Crystal	Space group	Method	Result
Mo2FePt	P4/mmm, tetragonal	r2SCAN	electrons per atom (filled shells, Mo 4d) 5.3; band centre from the Fermi level (filled shells, Mo 4d) -2.68 eV; electrons per atom (filled shells, Fe 3d) 6.7; band centre from the Fermi level (filled shells, Fe 3d) -2.33 eV; electrons per atom (filled shells, Pt 5d) 8.8; band centre from the Fermi level (filled shells, Pt 5d) -4.12 eV
CrTi(PO4)2	P1, triclinic	r²SCAN+U	electrons per atom (filled shells, O 2p) 5.0; band centre from the valence band top (filled shells, O 2p) -5.50 eV
RbCuCoSe3	P21/m, monoclinic	r2SCAN	electrons per atom (filled shells, Rb 4p) 6.0; band centre from the Fermi level (filled shells, Rb 4p) -11.61 eV; electrons per atom (filled shells, Cu 3d) 9.6; band centre from the Fermi level (filled shells, Cu 3d) -2.60 eV; electrons per atom (filled shells, Co 3d) 7.7; band centre from the Fermi level (filled shells, Co 3d) -1.62 eV
Au4InAl	C2/m, monoclinic	r2SCAN	electrons per atom (filled shells, Al 3p) 2.3; band centre from the Fermi level (filled shells, Al 3p) -4.36 eV
La7ScAl8O24	Pm-3m, cubic	r2SCAN	electrons per atom (filled shells, La 5d) 1.1; band centre from the valence band top (filled shells, La 5d) -2.76 eV; electrons per atom (filled shells, La 4f) 0.2; band centre from the valence band top (filled shells, La 4f) -1.72 eV; electrons per atom (filled shells, Sc 3d) 1.1; band centre from the valence band top (filled shells, Sc 3d) -2.22 eV
TlCuMn2Cl8	P-3	r²SCAN+U+rVV10	electrons per atom (filled shells, Tl 6s) 2.0; band centre from the valence band top (filled shells, Tl 6s) -3.03 eV; electrons per atom (filled shells, Tl 6p) 0.7; electrons per atom (filled shells, Cu 3d) 9.2; band centre from the valence band top (filled shells, Cu 3d) -3.34 eV; electrons per atom (filled shells, Mn 3d) 5.2
skutterudite Sn3Ir2Se3	-	r2SCAN	electrons per atom (filled shells, Se 4p) 4.4; band centre from the valence band top (filled shells, Se 4p) -3.92 eV
Mn2NbV3(PO4)6	P1	r²SCAN+U	electrons per atom (filled shells, P 3p) 1.0; band centre from the valence band top (filled shells, P 3p) -6.89 eV; electrons per atom (filled shells, O 2p) 5.0; band centre from the valence band top (filled shells, O 2p) -4.72 eV
Au3SnSb2	I4/mmm, tetragonal	r2SCAN	electrons per atom (filled shells, Au 5d) 9.6; band centre from the Fermi level (filled shells, Au 5d) -4.80 eV; electrons per atom (filled shells, Sn 5s) 1.8; band centre from the Fermi level (filled shells, Sn 5s) -6.91 eV; electrons per atom (filled shells, Sn 5p) 2.4; band centre from the Fermi level (filled shells, Sn 5p) -3.57 eV
CsK2ReO4	I-4, tetragonal	r2SCAN	electrons per atom (filled shells, O 2p) 4.9; band centre from the valence band top (filled shells, O 2p) -3.26 eV
Hf3Zr3IrSb2	P-62m, hexagonal	r2SCAN	electrons per atom (filled shells, Hf 5d) 3.0; band centre from the Fermi level (filled shells, Hf 5d) -2.08 eV; electrons per atom (filled shells, Zr 4d) 3.2; band centre from the Fermi level (filled shells, Zr 4d) -1.80 eV; electrons per atom (filled shells, Ir 5d) 7.8; band centre from the Fermi level (filled shells, Ir 5d) -3.49 eV
Nb12PtIn3	Pmmm, orthorhombic	r2SCAN	electrons per atom (filled shells, Nb 4d) 4.3; band centre from the Fermi level (filled shells, Nb 4d) -1.90 eV; electrons per atom (filled shells, Pt 5d) 8.7; band centre from the Fermi level (filled shells, Pt 5d) -4.39 eV; electrons per atom (filled shells, In 5s) 1.0; band centre from the Fermi level (filled shells, In 5s) -6.58 eV
Ba8AsN2	C2/m, monoclinic	r²SCAN+rVV10	electrons per atom (filled shells, Ba 5p) 6.0; band centre from the Fermi level (filled shells, Ba 5p) -14.20 eV; electrons per atom (filled shells, As 4s) 1.9; band centre from the Fermi level (filled shells, As 4s) -9.68 eV; electrons per atom (filled shells, As 4p) 4.8; band centre from the Fermi level (filled shells, As 4p) -1.81 eV
La3Ni3Cu	Cmcm, orthorhombic	r2SCAN	electrons per atom (filled shells, Cu 3d) 9.7; band centre from the Fermi level (filled shells, Cu 3d) -3.17 eV
Ti3NbMo	C2/m, monoclinic	r2SCAN	electrons per atom (filled shells, Ti 3d) 2.9; band centre from the Fermi level (filled shells, Ti 3d) -1.24 eV; electrons per atom (filled shells, Nb 4d) 4.4; band centre from the Fermi level (filled shells, Nb 4d) -1.74 eV; electrons per atom (filled shells, Mo 4d) 5.5; band centre from the Fermi level (filled shells, Mo 4d) -1.86 eV
Mg2RhH5	P4/nmm, tetragonal	r2SCAN	electrons per atom (filled shells, Rh 4d) 8.6; band centre from the valence band top (filled shells, Rh 4d) -3.80 eV; electrons per atom (filled shells, H 1s) 1.4; band centre from the valence band top (filled shells, H 1s) -5.44 eV
Sr2LaPaBi4	P2/m	r²SCAN+rVV10	electrons per atom (filled shells, La 5d) 1.9; electrons per atom (filled shells, La 4f) 0.2; band centre from the valence band top (filled shells, La 4f) -0.91 eV; electrons per atom (filled shells, Pa 6d) 2.8; electrons per atom (filled shells, Pa 5f) 1.6; band centre from the valence band top (filled shells, Pa 5f) -0.86 eV
Li2PaPuSe4	P2/m, monoclinic	r2SCAN	electrons per atom (filled shells, Se 4p) 4.6; band centre from the Fermi level (filled shells, Se 4p) -3.65 eV
Sc4ZrP5	Immm	r2SCAN	electrons per atom (filled shells, Sc 3d) 1.8; electrons per atom (filled shells, Zr 4d) 2.9; electrons per atom (filled shells, P 3p) 4.0; band centre from the Fermi level (filled shells, P 3p) -3.16 eV
CaCuAgSi2	I-4m2, tetragonal	r2SCAN	electrons per atom (filled shells, Cu 3d) 9.7; band centre from the Fermi level (filled shells, Cu 3d) -3.24 eV; electrons per atom (filled shells, Ag 4d) 9.7; band centre from the Fermi level (filled shells, Ag 4d) -5.77 eV; electrons per atom (filled shells, Si 3p) 3.5; band centre from the Fermi level (filled shells, Si 3p) -3.08 eV
Rb2VO(P2O7)	Pnma	r²SCAN+U	electrons per atom (filled shells, Rb 4p) 6.0; band centre from the valence band top (filled shells, Rb 4p) -9.74 eV; electrons per atom (filled shells, V 3d) 3.0; band centre from the valence band top (filled shells, V 3d) -3.30 eV; electrons per atom (filled shells, P 3p) 1.1; band centre from the valence band top (filled shells, P 3p) -6.38 eV
FeCoAlGe	F-43m, cubic	r2SCAN	electrons per atom (filled shells, Ge 4s) 1.2; band centre from the Fermi level (filled shells, Ge 4s) -10.43 eV; electrons per atom (filled shells, Ge 4p) 2.9; band centre from the Fermi level (filled shells, Ge 4p) -5.23 eV
TiTaNi3	C2/m, monoclinic	r2SCAN	electrons per atom (filled shells, Ti 3d) 2.9; band centre from the Fermi level (filled shells, Ti 3d) -2.53 eV; electrons per atom (filled shells, Ta 5d) 4.2; band centre from the Fermi level (filled shells, Ta 5d) -3.05 eV; electrons per atom (filled shells, Ni 3d) 8.8; band centre from the Fermi level (filled shells, Ni 3d) -2.55 eV
C22H18N4O4	P-1	r²SCAN+rVV10	electrons per atom (filled shells, N 2p) 3.6; band centre from the valence band top (filled shells, N 2p) -6.53 eV
PbFCl-type BaIF	-	r²SCAN+rVV10	electrons per atom (filled shells, Ba 5p) 6.0; band centre from the valence band top (filled shells, Ba 5p) -11.32 eV; electrons per atom (filled shells, I 5p) 5.7; band centre from the valence band top (filled shells, I 5p) -0.92 eV; electrons per atom (filled shells, F 2p) 5.8; band centre from the valence band top (filled shells, F 2p) -3.60 eV
C6H18Cl3InO3S3	P-1	r²SCAN+rVV10	electrons per atom (filled shells, In 5s) 0.7; band centre from the valence band top (filled shells, In 5s) -6.31 eV; electrons per atom (filled shells, In 5p) 0.8; band centre from the valence band top (filled shells, In 5p) -3.45 eV; electrons per atom (filled shells, H 1s) 0.6; band centre from the valence band top (filled shells, H 1s) -4.93 eV
KFeMo2O8	C2/c, monoclinic	r²SCAN+U	electrons per atom (filled shells, O 2p) 4.8; band centre from the valence band top (filled shells, O 2p) -1.89 eV
C18N2S2Br2F10	P21/c	r²SCAN+rVV10	electrons per atom (filled shells, Br 4p) 4.9; band centre from the valence band top (filled shells, Br 4p) -3.21 eV; electrons per atom (filled shells, F 2p) 5.2; band centre from the valence band top (filled shells, F 2p) -6.76 eV
LaAg2ZnF8	P-1, triclinic	r2SCAN	electrons per atom (filled shells, Zn 3d) 9.9; band centre from the Fermi level (filled shells, Zn 3d) -4.50 eV; electrons per atom (filled shells, F 2p) 5.6; band centre from the Fermi level (filled shells, F 2p) -3.91 eV
RbLiTlSe2	C2/m, monoclinic	r²SCAN+rVV10	electrons per atom (filled shells, Rb 4p) 6.0; band centre from the Fermi level (filled shells, Rb 4p) -11.94 eV; electrons per atom (filled shells, Tl 6s) 1.5; band centre from the Fermi level (filled shells, Tl 6s) -5.95 eV; electrons per atom (filled shells, Tl 6p) 1.5; electrons per atom (filled shells, Se 4p) 4.9
Ca2Au4SnGe3	P-4m2, tetragonal	r2SCAN	electrons per atom (filled shells, Ge 4s) 1.7; band centre from the Fermi level (filled shells, Ge 4s) -8.64 eV; electrons per atom (filled shells, Ge 4p) 3.3; band centre from the Fermi level (filled shells, Ge 4p) -3.35 eV
Na2SiN2	Ibam, orthorhombic	r2SCAN	electrons per atom (filled shells, Si 3p) 1.1; band centre from the valence band top (filled shells, Si 3p) -4.28 eV; electrons per atom (filled shells, N 2p) 4.6; band centre from the valence band top (filled shells, N 2p) -2.66 eV